First-principles data

Compound  Symmetry  System  Functional  Remark  Result  observed
trigonal SrZrTeO6  #163  -  r²SCAN  -  rms vibrational amplitude of strontium in the c direction at 298 K 0.080 Å; square root of the mean-square displacement (MSD) of Sr along an axis normal to c at 298 K 0.099 Å; rms vibrational amplitude of zirconium in the c direction at 298 K 0.111 Å; square root of the mean-square displacement (MSD) of Zr along an axis normal to c at 298 K 0.068 Å; rms vibrational amplitude of tellurium in the c direction at 298 K 0.078 Å; square root of the mean-square displacement (MSD) of Te along an axis normal to c at 298 K 0.065 Å  -
Ag3CuS2  I41/amd  -  HSEsol  -  lattice parameter along the a axis 8.474 Å; unit-cell edge length c 11.840 Å  a = 8.633, c = 11.743 Å (jalpaite)
Nb2Pd9Sb  P4/mmm  neutral Pd-on-Nb antisite, 24-atom cell  r²SCAN  -  average outward breathing displacement of the defect's nearest neighbours 0.025 Å; maximum host-atom displacement Δr_max 0.233 Å  -
tetragonal ZnIn8  #139  -  r²SCAN  -  In–In nearest-neighbor distance 3.18 Å; distance between the nearest zinc and indium atoms 3.21 Å  -
triclinic NbW2MoS8  #1  Cr dopant on a W site (site 1 of 2), 1 in every 6 substituted  r2SCAN+rVV10  -  density of states within about 0.4 eV of the Fermi energy 0.291 states/eV per atom  -
amorphous Ge–Si–Te–Se (20 at.% Ge, 30 at.% Si, 19 at.% Te and 31 at.% Se)  -  -  r2SCAN+rVV10  a learned potential made the glass  isochoric specific heat capacity from harmonic phonons at 500 K 0.335 J g⁻¹ K⁻¹; isochoric specific heat capacity from harmonic phonons at 600 K 0.339 J g⁻¹ K⁻¹  -
La2GaN3  C2/c  -  r²SCAN  -  wavenumber ν̃ of the most intense IR line 321 cm⁻¹; integrated IR intensity (strongest peak) 1486 km/mol; sum of IR intensities 9227 km/mol; highest LO frequency of the IR-active modes 801 cm⁻¹  -
tetragonal KNa3H4  #139  -  HSE  -  calculated smallest direct gap 4.53 eV; calculated energy gap including spin-orbit interaction 4.03 eV  -